Calculated properties

With r2SCAN+rVV10 with HSE06 band edges, we obtain for Zn replacing Ga in trigonal Mg<sub>2</sub>Ga<sub>2</sub>SeS<sub>4</sub> in P-3m1, No. 164 an acceptor ionization energy (0/-) of 0.16 eV and an E<sub>c</sub> − ε(0/-) of 1.18 eV.
With r2SCAN+rVV10 with HSE06 band edges, we obtain for In on Cd's site in AgCdInS3 in Cm an ε(+/0) − E<sub>v</sub> of 1.23 eV and a donor ionization energy (+/0) of 0.02 eV.
With r2SCAN with HSE06 band edges, we obtain for a La-on-Tm antisite in orthorhombic LaTmO<sub>3</sub> in Pnma, No. 62 (remark: further charges may be stable; 4f levels left out) an acceptor ionization energy (0/-) of 5.42 eV, an E<sub>c</sub> − ε(0/-) of 1.03 eV, an ε(-/2-) − E<sub>v</sub> of 5.52 eV, an E<sub>c</sub> − ε(-/2-) of 0.93 eV, an ε(2-/3-) − E<sub>v</sub> of 5.61 eV and an E<sub>c</sub> − ε(2-/3-) of 0.84 eV.
Calculations on a vacant Ru site in B20 ruthenium monosilicide with r2SCAN with HSE06 band edges yield an acceptor ionization energy (0/-) of 0.01 eV, an E<sub>c</sub> − ε(0/-) of 0.73 eV, an ε(-/2-) − E<sub>v</sub> of 0.04 eV and an E<sub>c</sub> − ε(-/2-) of 0.70 eV.
With r2SCAN with HSE06 band edges, we obtain for interstitial F in Lu(SeO3)F in P21/m an acceptor ionization energy (0/-) of 1.30 eV and an E<sub>c</sub> − ε(0/-) of 4.12 eV.
Calculations on Li on Mg's site in bridgmanite (MgSiO3) in Pnma with r2SCAN with HSE06 band edges (remark: further charges may be stable) yield an acceptor ionization energy (0/-) of 1.47 eV and an E<sub>c</sub> − ε(0/-) of 6.46 eV.
With DD-RSH-CAM, we obtain for S replacing N in monoclinic Hf<sub>3</sub>O<sub>3</sub>N<sub>2</sub> in Cm, No. 8 (site 2a: 0.82 0 0.06) (remark: further charges may be stable) an ε(+/-) − E<sub>v</sub> of 4.52 eV, an E<sub>c</sub> − ε(+/-) of 0.84 eV, an ε(-/2-) − E<sub>v</sub> of 4.75 eV, an E<sub>c</sub> − ε(-/2-) of 0.61 eV, an ε(2-/3-) − E<sub>v</sub> of 5.13 eV and an E<sub>c</sub> − ε(2-/3-) of 0.23 eV.
With DD-RSH-CAM, we obtain for a H interstitial in monoclinic AuGaS<sub>2</sub> in Cc, No. 9 an ε(+/-) − E<sub>v</sub> of 1.73 eV and an E<sub>c</sub> − ε(+/-) of 0.87 eV.
Calculations on a Ga interstitial in rhombohedral GaAlO<sub>3</sub> in R32, No. 155 with r2SCAN with HSE06 band edges (remark: further charges may be stable) yield an ε(3+/+) − E<sub>v</sub> of 4.47 eV and an E<sub>c</sub> − ε(3+/+) of 1.55 eV.
With DFT-r2SCAN, we obtain for Lu replacing Hf adjacent to Mg replacing Hf in baddeleyite-type hafnium dioxide (remark: the host may rearrange around Lu_Hf–Mg_Hf(-1)) an ε(-/3-) − E<sub>v</sub> of 0.79 eV.
Calculations on interstitial O in Fr2ZrW3O12 in C2 with r2SCAN with HSE06 band edges yield an ε(3+/2+) − E<sub>v</sub> of 1.01 eV, an E<sub>c</sub> − ε(3+/2+) of 3.37 eV, an ε(2+/+) − E<sub>v</sub> of 1.44 eV, an E<sub>c</sub> − ε(2+/+) of 2.95 eV, an ε(+/0) − E<sub>v</sub> of 1.58 eV and a donor ionization energy (+/0) of 2.80 eV.
Calculations on an As-on-In antisite in monoclinic Li<sub>4</sub>InAsO<sub>6</sub> in C2, No. 5 with DFT-HSE06 (remark: further charges may be stable) yield an ε(2+/0) − E<sub>v</sub> of 3.11 eV and an E<sub>c</sub> − ε(2+/0) of 1.78 eV.
With DFT-HSE06, we obtain for a H interstitial in tetragonal ordered MgTe<sub>0.25</sub>Se<sub>0.5</sub>S<sub>0.25</sub> in P-4m2, No. 115 an ε(+/-) − E<sub>v</sub> of 1.23 eV and an E<sub>c</sub> − ε(+/-) of 1.63 eV.
With DFT-HSE06, we obtain for Fe on In's site in InAlAs2 in R3m an acceptor ionization energy (0/-) of 0.51 eV and an E<sub>c</sub> − ε(0/-) of 0.88 eV.
Calculations on Cu on Hg's site in wurtzite-stannite Cu2HgGeS4 in Pmn21 with DD-RSH-CAM yield an acceptor ionization energy (0/-) of 0.79 eV and an E<sub>c</sub> − ε(0/-) of 0.81 eV.
With DFT-HSE06, we obtain for Li replacing Sr in monoclinic Sr<sub>2</sub>GaGeN in P2<sub>1</sub>/m, No. 11 (2e Wyckoff site, (x, y, z) = (0.2, 0.25, 0.97)) an acceptor ionization energy (0/-) of 0.00 eV and an E<sub>c</sub> − ε(0/-) of 0.50 eV.
With DFT-HSE06, we obtain for Sn on S's site in Pt2SnS6 in C2/m (site 4i at 0.32 0 0.42) an ε(2+/+) − E<sub>v</sub> of 0.31 eV, an E<sub>c</sub> − ε(2+/+) of 1.61 eV, an ε(+/0) − E<sub>v</sub> of 0.65 eV, a donor ionization energy (+/0) of 1.28 eV, an acceptor ionization energy (0/-) of 1.16 eV and an E<sub>c</sub> − ε(0/-) of 0.77 eV.
Calculations on Li replacing Mg in tetragonal MgInAlTe<sub>4</sub> in I-4, No. 82 with r2SCAN+rVV10 with HSE06 band edges (remark: further charges may be stable) yield an acceptor ionization energy (0/-) of 0.35 eV and an E<sub>c</sub> − ε(0/-) of 1.83 eV.
Calculations on Li replacing Mg in tetragonal ordered Mg<sub>0.5</sub>Cd<sub>0.25</sub>Zn<sub>0.25</sub>S in I-42m, No. 121 with r2SCAN with HSE06 band edges yield an acceptor ionization energy (0/-) of 0.86 eV and an E<sub>c</sub> − ε(0/-) of 2.60 eV.
Calculations on a H interstitial in orthorhombic strontium dioxide (SrO<sub>2</sub>) in Pnma, No. 62 with DFT-HSE06 (remark: further charges may be stable) yield an ε(+/-) − E<sub>v</sub> of 0.71 eV and an E<sub>c</sub> − ε(+/-) of 3.54 eV.
With DFT-HSE06, we obtain for a vacant H site in monoclinic C<sub>8</sub>H<sub>7</sub>KO<sub>2</sub>S in P2<sub>1</sub>/c, No. 14 (4e Wyckoff site, (x, y, z) = (0.34, 0.21, 0.29)) an ε(+/0) − E<sub>v</sub> of 2.24 eV, a donor ionization energy (+/0) of 2.07 eV, an acceptor ionization energy (0/-) of 3.87 eV and an E<sub>c</sub> − ε(0/-) of 0.44 eV.
With DFT-HSE06, we obtain for a vacant S site in tetragonal AgGaSiS<sub>4</sub> in I-4, No. 82 an ε(2+/0) − E<sub>v</sub> of 0.96 eV, an E<sub>c</sub> − ε(2+/0) of 2.59 eV, an acceptor ionization energy (0/-) of 2.22 eV, an E<sub>c</sub> − ε(0/-) of 1.34 eV, an ε(-/2-) − E<sub>v</sub> of 2.84 eV and an E<sub>c</sub> − ε(-/2-) of 0.71 eV.
Calculations on F replacing Se in tetragonal Ba<sub>2</sub>TeSe<sub>2</sub> in I4/mmm, No. 139 with r2SCAN+rVV10 with HSE06 band edges yield an acceptor ionization energy (0/-) of 0.95 eV and an E<sub>c</sub> − ε(0/-) of 1.02 eV.
Calculations on interstitial H in AgCd2GaS4 in Pmn21 with r2SCAN with HSE06 band edges yield an ε(+/-) − E<sub>v</sub> of 2.02 eV and an E<sub>c</sub> − ε(+/-) of 0.20 eV.